Rb<sub>2</sub>AgAs<sub>3</sub>Se<sub>6</sub> in P2<sub>1</sub>/c, No. 14, vacant Ag site by r2SCAN+rVV10 with HSE06 band edges (remark: further charges may be stable) -> number of unpaired electrons (q = 0) 1, number of unpaired electrons (q = -1) 0.00
Bi2Ge3O9 in P63/m, Sn on Bi's site by r2SCAN with HSE06 band edges -> number of unpaired electrons (q = +1) 0.00, number of unpaired electrons (q = 0) 1, number of unpaired electrons (q = -1) 0.00
alpha-quartz germanium(IV) oxide, Ga-on-Ge substitution by r2SCAN with HSE06 band edges -> number of unpaired electrons (q = +3) 2, number of unpaired electrons (q = 0) 1, number of unpaired electrons (q = -1) 0.00
defect chalcopyrite zinc aluminum selenide, N-on-Se substitution by r2SCAN with HSE06 band edges -> number of unpaired electrons (q = +1) 0.00, number of unpaired electrons (q = 0) 1, number of unpaired electrons (q = -1) 0.00
SrB<sub>2</sub>O<sub>4</sub> (strontium metaborate) in Pbcn, No. 60, N-on-O substitution, 8d: 0.21, 0.35, 0.15 by r2SCAN with HSE06 band edges -> number of unpaired electrons (q = +1) 0.00, number of unpaired electrons (q = 0) 1, number of unpaired electrons (q = -1) 0.00
KSb in P21/c, Ge on Sb's site, site 4e at 0.32 0.6 0.29 by r2SCAN+rVV10 with HSE06 band edges -> number of unpaired electrons (q = +1) 0.00, number of unpaired electrons (q = 0) 1, number of unpaired electrons (q = -1) 0.00
La<sub>2</sub>MoO<sub>6</sub> in I4<sub>1</sub>/acd, No. 142, interstitial O by r2SCAN with HSE06 band edges -> number of unpaired electrons (q = +2) 0.00, number of unpaired electrons (q = +1) 1, number of unpaired electrons (q = 0) 0.00, number of unpaired electrons (q = -2) 0.00
zinc blende indium monoarsenide in F-43m, No. 216, Mo at an interstitial site by r2SCAN+rVV10 with HSE06 band edges (remark: further charges may be stable) -> number of unpaired electrons (q = +3) 3, number of unpaired electrons (q = +2) 4, number of unpaired electrons (q = +1) 5
Ag<sub>2</sub>BeSiS<sub>4</sub> in I-4, No. 82, vacant Si site by r2SCAN with HSE06 band edges (remark: further charges may be stable) -> number of unpaired electrons (q = +2) 0.00, number of unpaired electrons (q = +1) 1, number of unpaired electrons (q = 0) 0.00, number of unpaired electrons (q = -2) 2, number of unpaired electrons (q = -3) 1, number of unpaired electrons (q = -4) 0.00
Sr<sub>6</sub>Sc<sub>2</sub>Al<sub>4</sub>O<sub>15</sub> in C2, No. 5, Al-on-Sc antisite by r2SCAN with HSE06 band edges (remark: further charges may be stable) -> number of unpaired electrons (q = +2) 0.00, number of unpaired electrons (q = +1) 1, number of unpaired electrons (q = 0) 0.00, number of unpaired electrons (q = -2) 0.00
Mg<sub>2</sub>Al<sub>2</sub>Se<sub>5</sub> in P-3m1, No. 164, Mg-on-Al antisite by r2SCAN+rVV10 with HSE06 band edges (remark: further charges may be stable) -> number of unpaired electrons (q = 0) 1, number of unpaired electrons (q = -1) 0.00
pre-perovskite lead(II) titanate in I4/m, No. 87, Cl-on-O substitution, 8h position, fractional coordinates 0.26, 0.55, 0 by r2SCAN with HSE06 band edges -> number of unpaired electrons (q = +1) 0.00, number of unpaired electrons (q = 0) 1, number of unpaired electrons (q = -1) 0.00
olivine-type Mg<sub>2</sub>GeSe<sub>4</sub>, Mg-on-Ge antisite by r2SCAN with HSE06 band edges (remark: further charges may be stable) -> number of unpaired electrons (q = +2) 0.00, number of unpaired electrons (q = -1) 1, number of unpaired electrons (q = -2) 0.00
zinc-blende InP in F-43m, Ca on In's site by r2SCAN+rVV10 with HSE06 band edges -> number of unpaired electrons (q = 0) 1, number of unpaired electrons (q = -1) 0.00
cubic antiperovskite Na<sub>3</sub>OCl, vacant O site by r2SCAN with HSE06 band edges (remark: further charges may be stable) -> number of unpaired electrons (q = +2) 0.00, number of unpaired electrons (q = +1) 1, number of unpaired electrons (q = 0) 0.00
Al2SiTe in I-42d, Mg on Al's site by r2SCAN+rVV10 with HSE06 band edges (remark: further charges may be stable) -> number of unpaired electrons (q = 0) 1, number of unpaired electrons (q = -1) 0.00
Ba2ZnO3 in C2/c, O vacancy, site 4e at 0 0.0 0.25 by r2SCAN with HSE06 band edges (remark: further charges may be stable) -> number of unpaired electrons (q = +2) 0.00, number of unpaired electrons (q = +1) 1, number of unpaired electrons (q = 0) 0.00
Li<sub>4</sub>WO<sub>5</sub> in P-1, No. 2, Mg-on-Li substitution, at (0, 0, 0), Wyckoff 1a by r2SCAN with HSE06 band edges (remark: further charges may be stable) -> number of unpaired electrons (q = +1) 0.00, number of unpaired electrons (q = 0) 1
CdMoTeO6 in P-421m, interstitial H by r2SCAN+rVV10 with HSE06 band edges -> number of unpaired electrons (q = +1) 0.00, number of unpaired electrons (q = 0) 1, number of unpaired electrons (q = -1) 0.00
Sr<sub>2</sub>Hf<sub>3</sub>O<sub>8</sub> in C2/m, No. 12, La-on-Sr substitution by r2SCAN with HSE06 band edges (remark: further charges may be stable) -> number of unpaired electrons (q = +1) 0.00, number of unpaired electrons (q = 0) 1
MgCdTe2 in P-4m2, Mg vacancy by r2SCAN+rVV10 with HSE06 band edges (remark: further charges may be stable) -> number of unpaired electrons (q = +2) 0.00, number of unpaired electrons (q = -1) 1, number of unpaired electrons (q = -2) 0.00
Ba3(BO3)P in P63/mmc, C on P's site by r2SCAN with HSE06 band edges -> number of unpaired electrons (q = +2) 3, number of unpaired electrons (q = +1) 2, number of unpaired electrons (q = 0) 1, number of unpaired electrons (q = -1) 0.00
RbAuSe in Cmcm, N on Se's site by r2SCAN+rVV10 with HSE06 band edges -> number of unpaired electrons (q = 0) 1, number of unpaired electrons (q = -1) 0.00
Al<sub>4</sub>GeO<sub>8</sub> in C2/m, No. 12, Si-on-Al substitution, Wyckoff site 4i, x = 0.46, y = 0, z = 0.29 by r2SCAN with HSE06 band edges (remark: further charges may be stable) -> number of unpaired electrons (q = +1) 0.00, number of unpaired electrons (q = 0) 1